Calculated properties

With r2SCAN, we obtain for Hg3PbTe4 (space group No. 221) a Debye temperature from elastic constants of 144.1 K.
With r²SCAN+rVV10 shifted to the HSE06 gap, we obtain for C11H12N4 (space group No. 15) an energy at which direct absorption first reaches 1 per micrometre of 4.76 eV, a calculated absorption onset energy minus bandgap of 0.11 eV, an energy at which direct absorption first reaches 10 per micrometre of 4.81 eV, a direct absorption coefficient at 589 nm of 0.00 per μm and a theoretical maximum power conversion efficiency of a 0.5 μm thick solar cell from direct absorption of 0.0 %.
Calculations on Pd4AuIn (space group No. 12) with r2SCAN yield a modulus of rigidity of 45.1 GPa, a Young's modulus of elasticity of 124 GPa, a transverse contraction ratio of 0.37, a mass density of 12.7 g cm⁻³, a bulk modulus −V(∂P/∂V) of 163 GPa and a universal anisotropy factor A_U of 1.1.
Calculations on amorphous silicon potassium oxide (K/(Si+K) = 0.3) with r²SCAN+rVV10 (remark: a learned potential made the glass; the cells have voids) yield a Born effective charge averaged over K atoms of 1.17 e, a Born effective charge averaged over O atoms of -1.59 e and a Born effective charge averaged over Si atoms of 3.03 e.
Calculations on Mo3S4 (space group No. 2) with r2SCAN yield a resistivity–mean free path product along the worst axis of 141 ×10⁻¹⁶ Ω m².
With HSE06, we obtain for Mg2Te3 (space group No. 15) a calculated bandgap energy of 1.86 eV.
With r2SCAN, we obtain for Sr3BiN (space group No. 194) a modulus of rigidity of 16 GPa and a Young's modulus of elasticity of 42 GPa.
With Boltzmann equation in PET-MAD, on a structure that the potential relaxed and DFT didn't, we obtain for TlBiHf2B4O12 (space group No. 148) (temperature: 300) a κ_C/(κ_P + κ_C) at room temperature (phonon BTE, ML potential) of 18.90 %, a Γ_4ph/Γ_total of heat-carrying modes (300 K, BTE, ML potential) of 8.7 %, a MFP below which phonons contribute 50% of κ_lat at room temperature (ML potential, BTE) of 9.1 nm, an a-axis lattice thermal conductivity at room temperature (BTE, machine-learned potential) of 2.12 W/m·K, a lattice thermal conductivity κ_b at room temperature from BTE calculations with an ML potential of 2.12 W/m·K and a lattice thermal conductivity along [001] at room temperature obtained by solving the BTE with MLIP force constants of 0.56 W/m·K.